Computed values

[MS-B86bl] PbAlHf4 [I422]: unit cell volume (Z = 2) = 257.1 Å³
[PBE] BaSrZrSnO6 [F-43m]: unit cell volume = 590.5 Å³, number of atoms in the cell = 40
[vdW-DF2] monoclinic dicopper tin trisulfide: unit cell volume (Z = 4) = 545.8 Å³
[r2SCAN] Ni2SmCa2 [C2/m]: volume of the conventional unit cell (20 atoms) = 508.8 Å³, volume per atom = 25.44 Å³
[PET-OMAD-S (machine-learned potential)] rocksalt germanium(II) selenide: volume of the conventional unit cell = 172.0 Å³, number of atoms in the cell = 8
[LDA] platinum [I4/mmm]: cell volume V (2 atoms) = 29.70 Å³
[PBEsol] titanium monoaluminide [P-6m2]: cell volume = 32.38 Å³, number of atoms in the cell = 2
[optB88-vdW] GaPd [Pm-3m]: conventional cell volume = 30.71 Å³, number of atoms in the cell = 2, volume per atom = 15.35 Å³
[HSE06] PbPd2Lu2Li2Si [R3m]: conventional cell volume (hexagonal axes, Z = 3) = 419.9 Å³
[LDA] Ca4SnGeSe6 [C2/m]: conventional cell volume (24 atoms) = 586.7 Å³
[r2SCAN] Al2Ag3Ba [P6/mmm]: unit cell volume (6 atoms) = 131.1 Å³
[rev-vdW-DF2] HfGeO4 [I41/a]: conventional cell volume (24 atoms) = 250.6 Å³
[PBEsol] SnC2Si5 [P-42m]: unit cell volume = 124.2 Å³, number of formula units Z = 1
[r2SCAN] TlPtCa2 [Fm-3m]: unit cell volume (Z = 4) = 385.8 Å³
[r2SCAN+rVV10] caesium tetrabromocadmate [Pnma]: volume of the unit cell (28 atoms) = 1100 Å³, volume per atom = 39.30 Å³
[r2SCAN] Ir2ZnS4 [Fd-3m]: volume of the conventional unit cell (56 atoms) = 999.0 Å³
[PBEsol] InNa2PS4 [I-42m]: unit-cell volume = 382.4 Å³, number of formula units Z = 2, volume per atom = 23.90 Å³
[PBEsol] Ag3Y5Ca [Amm2]: conventional cell volume = 478.2 Å³, number of atoms in the cell = 18
[PBEsol] Zn3SSe2 [Imm2]: volume of the conventional unit cell = 255.6 Å³, number of formula units Z = 2
[r2SCAN] NiLaNa [Cmcm]: conventional cell volume = 351.8 Å³, number of atoms in the cell = 12
[PBEsol] Sr2CaMgF8 [I4/mmm]: unit cell volume = 330.1 Å³, number of atoms in the cell = 24
[PBEsol] LaPdSn [Pnma]: volume of the conventional unit cell (12 atoms) = 283.6 Å³
[HISS] Cu3CrSe4 [P-43m]: unit cell volume (8 atoms) = 184.1 Å³
[r2SCAN] AlZnYCa [P4mm]: volume of the unit cell (4 atoms) = 96.12 Å³, volume per atom = 24.03 Å³
[PET-OMat-S+D3(BJ) (machine-learned potential)] IrNaS2 [P-3m1]: unit cell volume = 70.36 Å³, number of formula units Z = 1, volume per atom = 17.59 Å³
[PBEsol] RhIrFe2Al4 [P4/mmm]: unit-cell volume = 99.28 Å³, number of atoms in the cell = 8, volume per atom = 12.41 Å³
[vdW-DF2] SnNaSb [R3m] (remark: doubtful: it relaxed to a cell whose proportions differ from the given one's by over 8%): cell volume (hexagonal axes, Z = 3) = 319.5 Å³
[PET-OMAD-S+D3(BJ) (machine-learned potential)] SnGe3P4 [R-3m]: volume of the unit cell (hexagonal axes, 48 atoms) = 1025 Å³
[GFN1-xTB (tight binding)] SnSi3C2Ge2 [R3m]: unit-cell volume (hexagonal axes) = 397.3 Å³, number of formula units Z = 3, volume per atom = 16.55 Å³
[PET-OMAD-S (machine-learned potential)] InBr [Cmcm]: conventional cell volume = 242.8 Å³, number of atoms in the cell = 8
[rMS-RPBEl] Sc2InAlC [P4/mmm]: unit-cell volume = 86.93 Å³, number of formula units Z = 1
[r2SCAN] yttrium disilicide [Cmcm]: volume of the conventional unit cell = 242.6 Å³, number of atoms in the cell = 12